Simulation summary

Calculations on negative charge carriers (e⁻) in orthorhombic SrAg$_{2}$SiSe$_{4}$ [I222] with r²SCAN + spin-orbit coupling (remark: The undoped crystal's own electrons and holes change the coefficient by 10 μV/K or more up to 10¹⁸ per cm³ at 900 K, and the second set's often at heavier doping and lower temperature too. Those values hang on the gap, and on giving electrons and holes the same relaxation time. r2SCAN usually makes a gap too narrow. HSE06 gives these bands a gap of 0.97 eV) yield a S (900 K, doping 1e+18 cm⁻³) of -268 μV/K, a S (900 K, doping 1e+19 cm⁻³) of -273 μV/K and a S (900 K, doping 1e+20 cm⁻³) of -130 μV/K.
Calculations on orthorhombic Y$_{2}$TaNbO$_{8}$ [Pnc2] (at 12 GPa) with TPSS (remark: doubtful) yield an electron band mass of 1.09 m_0.
With r²SCAN+rVV10 with HSE06 band edges, we obtain for a substitutional Mg impurity at the Ga site (MgGa) in monoclinic Ag$_{2}$Ga$_{2}$TeSe$_{3}$ [C2] a (0/-) thermodynamic transition level above the valence band edge of 0.04 eV and a (0/-) thermodynamic transition level below the conduction band edge of 1.33 eV.
With r2SCAN meta-GGA, we obtain for tetragonal Nb$_{2}$Ir$_{2}$Au [P4/mbm] a principal EFG component V$_{zz}$ at the Nb site of 10.6 ×10²¹ V/m², an asymmetry parameter η of the Nb EFG tensor of 0.49, an abs(C$_{Q}$) for Nb of 82.0 MHz and a highest Nb NQR frequency of 13.4 MHz.